Computed values

Q: What does r²SCAN give for tetragonal Ga2PtRuLa (No. 129)?
A: The shear modulus of elasticity is 28.5 GPa, the Young's modulus of elasticity is 79.2 GPa, the Poisson's coefficient ν is 0.39, the theoretical density is 9.86 g/cm³, the modulus of hydrostatic compression is 122 GPa and the AU is 0.24.

Task: estimate the r²SCAN result for CsCl-type LaCd (Pm-3m).
Answer: shear modulus of elasticity 18 GPa and Young's modulus of elasticity 49 GPa

Task: estimate the r²SCAN result for orthorhombic Th2Si3 (No. 44).
Answer: shear modulus of elasticity 46 GPa and Young's modulus of elasticity 118 GPa

Q: What does r2SCAN+rVV10 give for ZnIn2As2I2 (Pmn21)?
A: The shear modulus of elasticity is 14 GPa and the Young's modulus of elasticity is 35 GPa.

Task: estimate the r2SCAN+U result for CrV2O6 (Pc).
Answer: shear modulus of elasticity 76.0 GPa, Young's modulus of elasticity 199 GPa, Poisson's coefficient ν 0.31, theoretical density 4.64 g/cm³, modulus of hydrostatic compression 169 GPa and AU 1.6

Task: estimate the r2SCAN+U result for rhombohedral WTa3Ba2O12 (No. 166).
Answer: shear modulus of elasticity 78.3 GPa, Young's modulus of elasticity 187 GPa, Poisson's coefficient ν 0.19, theoretical density 7.05 g/cm³, modulus of hydrostatic compression 101 GPa and AU 0.10

Q: What does r2SCAN+U give for triclinic Fe12O13 (No. 1)?
A: The shear modulus of elasticity is 66.9 GPa, the Young's modulus of elasticity is 176 GPa, the Poisson's coefficient ν is 0.32, the theoretical density is 5.60 g/cm³, the modulus of hydrostatic compression is 161 GPa and the AU is 0.08.

Task: estimate the r²SCAN result for CsCl-type ZnAg.
Answer: shear modulus of elasticity 26 GPa and Young's modulus of elasticity 73 GPa